First-principles data

Compound; Space group; Method; Density-of-states mass of the electrons in HSE06 [mₑ]
forsterite (Mg2SiO4); Pnma; HSE06 with spin-orbit coupling where it matters, at 300 K; 0.42
Pt1 S1 Si1; P2_13; HSE06 with spin-orbit coupling where it matters, at 300 K; 6.22
As1 Ga1 O2 Si1 Y2 Zn1; R3m; HSE06 with spin-orbit coupling where it matters, at 300 K; 2.21
NaCl-type SrO; -; HSE06 with spin-orbit coupling where it matters, at 300 K; 1.19